Calculated properties

Be2SiON2 [Cmc2_1] was studied in DFT (r2SCAN), where its mass per unit volume equals 3.11 g/cm^3, its formation energy ΔEcp relative to the most competing phases equals 34 meV atom⁻¹ and its cohesive energy equals 6.01 eV per atom. Within r2SCAN + SOC, SnSe3 [P2_1/m] (remark: The undoped crystal's own electrons and holes change the coefficient by 10 μV/K or more up to 10²⁰ per cm³ at 300 K, up to 10²⁰ at 600 K and up to 10²¹ at 900 K, and the second set's often at heavier doping and lower temperature too. Those values hang on the overlap, and on giving electrons and holes the same relaxation time. r2SCAN can close a real gap. HSE06 gives these bands no gap) is found to have an intrinsic carrier concentration ni at room temperature of 2.4e+20 per cm³, an intrinsic carrier concentration ni at T = 600 K of 3e+20 per cm³ and an intrinsic carrier concentration ni at T = 900 K of 4.1e+20 per cm³.